DFT results

Within a learned potential, harmonic, on a structure that the potential relaxed and DFT didn't, NaCa2Ga2N2F (I4/mmm) is found to have an upper-to-lower edge frequency ratio of the lowest phonon band gap (machine-learning potential, 1 if no gap) of 1.07, a zero-point energy from a machine-learned potential of 47.3 meV atom⁻¹ and a vibrational entropy at 298 K from a machine-learning potential of 206.4 J/(mol K).

monoclinic Sr2PtGe2 (C2/m) was studied in DFT (r2SCAN), where its formation energy relative to the convex hull equals 52 meV atom⁻¹, its cohesive energy equals 4.24 eV/atom, its density of states at the Fermi level equals 0.37 per eV per atom, its γ_band equals 4.40 mJ/(mol K²), its density equals 6.63 g cm⁻³ and its formation energy per atom including spin-orbit coupling equals -0.822 eV/atom.

rhombohedral Ag6GeF12 (R-3) was studied in DFT (r2SCAN), where its formation energy relative to the convex hull equals 4 meV atom⁻¹, its cohesive energy equals 3.30 eV/atom, its density of states at the Fermi level equals 0.41 per eV per atom, its γ_band equals 18.2 mJ/(mol K²) and its density equals 5.66 g cm⁻³.

Within PET-MAD, harmonic, at constant volume, on a structure that the potential relaxed and DFT didn't, tetragonal YCuAlP (P-4m2) is found to have a harmonic heat capacity at 298 K by a learned potential of 91.2 J/(mol K).

Within PBEsol+DMFT, rhombohedral Sc4CoAu2Ga (R-3m) is found to have a Sommerfeld constant of 14.088 mJ/(mol K²).

Within PBEsol+DMFT, cubic WMnFeAl (F-43m) (biaxial ε_∥ = +1%, (001) plane) is found to have a Sommerfeld constant of 1.528 mJ/(mol K²).

Within r²SCAN+U, monoclinic YCu2F6 (C2/m) is found to have a formation energy relative to the convex hull of 127 meV atom⁻¹, a density of states at the Fermi level of 0.42 per eV per atom, a γ_band of 8.91 mJ/(mol K²) and a density of 4.49 g cm⁻³.

tetragonal TiVGe (I4/mmm) was studied in DFT (r2SCAN), where its formation energy relative to the convex hull equals 0.0 meV atom⁻¹, its cohesive energy equals 5.05 eV/atom, its density of states at the Fermi level equals 0.44 per eV per atom, its γ_band equals 3.09 mJ/(mol K²) and its density equals 6.30 g cm⁻³.

orthorhombic Nb2TaMo (Pmmm) was studied in DFT (PBEsol), where its lowest zone-center optical phonon frequency (negative if imaginary) equals 145.1 cm⁻¹, its mean linear expansion coefficient α at 300 K equals 6.423 ppm/K, its average Grüneisen parameter at 300 K equals 1.710, its C_p at 300 K equals 98.32 J/(mol K) and its third-law entropy at 298.15 K equals 133.88 J/(mol K).

Within r²SCAN+U, orthorhombic Ca2MnO3 (Immm) is found to have a heat capacity at constant volume (50 K) of 15.0 J/(mol K), a heat capacity at constant volume (100 K) of 54.0 J/(mol K), a heat capacity at constant volume (200 K) of 105.6 J/(mol K), a heat capacity at constant volume (298 K) of 126.0 J/(mol K), a heat capacity at constant volume (600 K) of 143.4 J/(mol K) and a heat capacity at constant volume (1000 K) of 147.0 J/(mol K).

Within DFT (r2SCAN), Mn2CrGeS6 (R3) is found to have a S_vib at 50 K of 18 J/(mol K), a S_vib at 100 K of 74 J/(mol K), a S_vib at 200 K of 192 J/(mol K), a S_vib at 298 K of 278 J/(mol K), a S_vib at 600 K of 444 J/(mol K) and a S_vib at 1000 K of 570 J/(mol K).

Within DFT (r2SCAN), AlV3O9 (C2/c) is found to have a heat capacity at constant volume (50 K) of 36 J/(mol K), a heat capacity at constant volume (100 K) of 94 J/(mol K), a heat capacity at constant volume (200 K) of 179 J/(mol K), a heat capacity at constant volume (298 K) of 228 J/(mol K), a heat capacity at constant volume (600 K) of 289 J/(mol K) and a heat capacity at constant volume (1000 K) of 309 J/(mol K).

Within PET-OMAD-S (machine-learned potential), rhombohedral HgInSbSe (R3m) is found to have a lowest zone-center optical phonon frequency (negative if imaginary) of 23.78 cm⁻¹, a mean linear expansion coefficient α at 300 K of 6.126 ppm/K, an α_⊥c(300 K) of 5.802 ppm/K, a c-axis coefficient of thermal expansion (CTE) at 300 K of 6.773 ppm/K, an average Grüneisen parameter at 300 K of 0.640 and a C_p at 300 K of 97.28 J/(mol K).

orthorhombic Zr3CoCu2 (Cmmm) was studied in DFT (r2SCAN), where its formation energy relative to the convex hull equals 39 meV atom⁻¹, its cohesive energy equals 5.11 eV/atom, its density of states at the Fermi level equals 0.56 per eV per atom, its γ_band equals 7.86 mJ/(mol K²) and its density equals 7.44 g cm⁻³.

TiCrNb2C4 (C2/m) was studied in PBEsol+DMFT, where its Sommerfeld constant equals 22.048 mJ/(mol K²).

Within r²SCAN+rVV10, orthorhombic Cs2RbAgBr5 (Cmc21) is found to have a formation energy relative to the convex hull of 63 meV atom⁻¹, a cohesive energy of 2.89 eV/atom, a density of states at the Fermi level of 0.25 per eV per atom, a γ_band of 5.22 mJ/(mol K²) and a density of 4.34 g cm⁻³.